orthorhombic PaLiP2 [Pbcn] by DFT-r2SCAN → density ρ 6.01 g/cc, decomposition energy (negative if stable) 122 meV/atom, E_coh 4.66 eV per atom
hexagonal FeMn4P3 [P6_322], no spin by DFT-PBE → density ρ 7.08 g/cc, E_coh 4.29 eV per atom, total density of states (TDOS) at EF 0.71 per eV per atom
monoclinic UCaBa2O6 [P2_1/c] by DFT-r2SCAN → density ρ 6.58 g/cc, decomposition energy (negative if stable) -52 meV/atom, E_coh 6.26 eV per atom
tetragonal BeBa2N2 [I4/mmm] by DFT-r2SCAN → density ρ 5.069 g/cc, mean distance to the closest neighbouring atom 2.004 Å, cell length a 4.103 Å, c 12.13 Å, mean distance d_avg of the 2 nearest atoms from the Be site 1.540 Å
monoclinic FeVO5P [C2/c] by r²SCAN+U → density ρ 4.02 g/cc, decomposition energy (negative if stable) 4 meV/atom
rhombohedral WCl3 [R-3] by r²SCAN+U → density ρ 4.68 g/cc
orthorhombic CsPO3 [Pnma] by r²SCAN+rVV10 → density ρ 3.71 g/cc, decomposition energy (negative if stable) 19 meV/atom, E_coh 5.05 eV per atom
ilmenite NaSbO3 [R-3] by DFT-r2SCAN → density ρ 4.94 g/cc, decomposition energy (negative if stable) -86 meV/atom, E_coh 4.22 eV per atom; vs lab value: density = 4.95 g/cm³ (brizziite, calculated from X-ray cell)